First-principles data

r2SCAN meta-GGA predicts that ScHfRhZn [P4mm] has a permittivity at 633 nm (ε1) of -0.23 and a permittivity at 633 nm (ε2) of 21.
r2SCAN meta-GGA predicts that Pt2MnAl [P4/mmm] has a permittivity at 633 nm (ε1) of -1.2 and a permittivity at 633 nm (ε2) of 23.
r2SCAN meta-GGA gives AgGa2Mg [I4/mmm, tetragonal] a permittivity at 633 nm (ε1) of -34 and a permittivity at 633 nm (ε2) of 24.
r2SCAN meta-GGA gives Hf6PdGe2 [P-62m] a permittivity at 633 nm (ε1) of -1.1 and a permittivity at 633 nm (ε2) of 25.
r2SCAN meta-GGA gives Al3La4Zn [R-3m, rhombohedral] a permittivity at 633 nm (ε1) of -1.1 and a permittivity at 633 nm (ε2) of 23.
r2SCAN meta-GGA predicts that B2Hf2Ru5V [P4/mbm, tetragonal] has a permittivity at 633 nm (ε1) of 14 and a permittivity at 633 nm (ε2) of 34.
r2SCAN meta-GGA predicts that B2Ce3Ir2N3 [I4/mmm, tetragonal] has a permittivity at 633 nm (ε1) of 8.4 and a permittivity at 633 nm (ε2) of 10.
r2SCAN meta-GGA gives CuP3Pt4Sr2 [P-4m2, tetragonal] a permittivity at 633 nm (ε1) of 1.7 and a permittivity at 633 nm (ε2) of 16.
r2SCAN meta-GGA gives Ge6Ru7Y4 [Im-3m, cubic] a permittivity at 633 nm (ε1) of 3.1 and a permittivity at 633 nm (ε2) of 27.
r2SCAN meta-GGA predicts that AgHf2Nb [P4/mmm, tetragonal] has a permittivity at 633 nm (ε1) of -3.5 and a permittivity at 633 nm (ε2) of 16.
r2SCAN meta-GGA predicts that HfNiPdZn [F-43m] has a permittivity at 633 nm (ε1) of -0.25 and a permittivity at 633 nm (ε2) of 9.1.
r2SCAN meta-GGA gives ScTi2Zn3 [P4/mmm, tetragonal] a permittivity at 633 nm (ε1) of 0.71 and a permittivity at 633 nm (ε2) of 20.
r²SCAN+rVV10 predicts that La4P2SbSe [P2/m, monoclinic] has a permittivity at 633 nm (ε1) of 8.4 and a permittivity at 633 nm (ε2) of 6.3.
r2SCAN meta-GGA gives Sr3Pt2Au [Cmmm] a permittivity at 633 nm (ε1) of -1.4 and a permittivity at 633 nm (ε2) of 19.
r2SCAN meta-GGA gives Ba2O2Sb2Zn3 [I4/mmm, tetragonal] a permittivity at 633 nm (ε1) of 13 and a permittivity at 633 nm (ε2) of 2.3.
r2SCAN meta-GGA predicts that P3Pd3Sr2 [Immm, orthorhombic] has a permittivity at 633 nm (ε1) of 1.3 and a permittivity at 633 nm (ε2) of 9.9.
r2SCAN meta-GGA gives HfMg2Zn6 [Immm, orthorhombic] a permittivity at 633 nm (ε1) of -14 and a permittivity at 633 nm (ε2) of 23.
r2SCAN meta-GGA predicts that Co4CrNi [P4/mmm, tetragonal] has a permittivity at 633 nm (ε1) of -11 and a permittivity at 633 nm (ε2) of 29.
r2SCAN meta-GGA gives Mo2NiPt [Pmmn] a permittivity at 633 nm (ε1) of 6.1 and a permittivity at 633 nm (ε2) of 33.
r2SCAN meta-GGA gives BaPd2In2Ga [P4/mmm] a permittivity at 633 nm (ε1) of -1.4 and a permittivity at 633 nm (ε2) of 21.
r2SCAN meta-GGA predicts that Al3LaRu2 [Cmcm, orthorhombic] has a permittivity at 633 nm (ε1) of -6.4 and a permittivity at 633 nm (ε2) of 14.
r2SCAN meta-GGA gives In2Mg3Sc3 [Pm, monoclinic] a permittivity at 633 nm (ε1) of -3.1 and a permittivity at 633 nm (ε2) of 22.
r2SCAN meta-GGA predicts that AgHf2Pt3 [P4mm, tetragonal] has a permittivity at 633 nm (ε1) of 8.5 and a permittivity at 633 nm (ε2) of 7.4.
r2SCAN meta-GGA predicts that GaNi6Sc2 [C2/m, monoclinic] has a permittivity at 633 nm (ε1) of -5.0 and a permittivity at 633 nm (ε2) of 21.